Computed values

Cu2SrBaS3 (space group P212121)
functional: DFT-r2SCAN
formation energy: -1.47 eV/atom